Calculated properties

DFT-HSE06 predicts that zinc scandium selenide (ZnScSe2) (space group R-3m) has a unit cell volume (hexagonal axes) of 248.6 Å³, a number of atoms in the cell of 12 and a volume per atom of 20.72 Å³.
PET-OMAD-S (machine-learned potential) predicts that Al1 Ge1 H1 Sr1 (space group P3m1) has a unit cell volume of 74.89 Å³ and a number of atoms in the cell of 4.
DFT-PBEsol predicts that LaLiCu2Ni2 (space group P-3m1) has a unit cell volume (6 atoms) of 90.90 Å³.
r2SCAN+rVV10 gives H4 N4 Re1 V1 (space group Pmma) a unit cell volume (Z = 2) of 152.6 Å³.
MEAM (force field) gives the Mn-Fe compound Mn3Fe (space group P6_3/mmc) a unit cell volume of 97.93 Å³ and a number of formula units Z of 2.
DFT-PBEsol predicts that Sr3RuFe2S9 (space group P-3m1) has a unit cell volume of 293.7 Å³ and a number of formula units Z of 1.
MACE-MPA-0 (machine-learned potential) gives ordered Mg2Si0.5Ge0.5 (space group P4/mmm) a unit cell volume of 129.2 Å³ and a number of atoms in the cell of 6.
DFT (LDA) predicts that 2H-tungsten(IV) sulfide has a unit cell volume (Z = 2) of 102.6 Å³.
DFT-PBEsol gives C1 N2 Ti1 V2 (space group P3m1) a unit cell volume of 53.81 Å³ and a number of atoms in the cell of 6.
DFT (LDA) gives Mo2 S1 Se2 Te1 (space group Pm) a unit cell volume of 119.4 Å³, a number of formula units Z of 1 and a volume per atom of 19.91 Å³.
DFT-r2SCAN gives calcium copper arsenide (CaCuAs) (space group P6_3/mmc) a unit cell volume (Z = 2) of 118.7 Å³.
r2SCAN+rVV10 predicts that I4 Nb2 Se3 Te1 (space group Cm) has a unit cell volume of 620.6 Å³ and a number of atoms in the cell of 20.
DFT-HSE06 gives potassium silver fluoride (K2AgF5) (space group P4/mmm) (remark: doubtful: it relaxed to a cell whose proportions differ from the given one's by over 8%) a unit cell volume (Z = 1) of 153.3 Å³.
DFT-PBEsol predicts that the Ba-Ca-Ag compound Ba4CaAg (space group P4/mmm) has a unit cell volume of 277.3 Å³ and a number of formula units Z of 1.
DFT-PBEsol predicts that ordered Ta0.2Nb0.8Mn (space group P4/mmm) has a unit cell volume of 138.6 Å³ and a number of atoms in the cell of 10.
r2SCAN+rVV10 gives the La-Pd-Cd compound La2Pd2Cd (space group P4/mbm) a unit cell volume (10 atoms) of 243.0 Å³ and a volume per atom of 24.30 Å³.